First-principles data

1. tetragonal Rb<sub>2</sub>PBr<sub>5</sub> [I4mm, tetragonal]: r²SCAN unit cell volume 573.6 Å³, number of atoms in the cell 16, volume per atom 35.85 Å³
2. rhombohedral CaCrH<sub>6</sub> [R-3, rhombohedral]: r2SCAN+rVV10 conventional cell volume (hexagonal axes, Z = 3) 199.7 Å³
3. cubic Be<sub>15</sub>V<sub>6</sub>Ni<sub>8</sub> [Fm-3m, cubic]: PBE cell volume 1112 Å³, number of atoms in the cell 116
4. rocksalt rubidium hydride: PBE unit cell volume (Z = 4) 221.6 Å³, volume per atom 27.70 Å³
5. GaInAsBi [P3m1]: MACE-MPA-0 (machine-learned potential) unit-cell volume 125.9 Å³, number of formula units Z 1, volume per atom 31.47 Å³
6. monoclinic Cs<sub>7</sub>Au<sub>4</sub>At [Cm, monoclinic]: r²SCAN unit-cell volume 1304 Å³, number of formula units Z 2, volume per atom 54.32 Å³
7. tetragonal germanium dioxide: PBE unit cell volume (6 atoms) 58.56 Å³, volume per atom 9.761 Å³
8. tetragonal Mg<sub>4</sub>RhCu<sub>3</sub> [P4/mmm, tetragonal]: r²SCAN unit cell volume (8 atoms) 120.2 Å³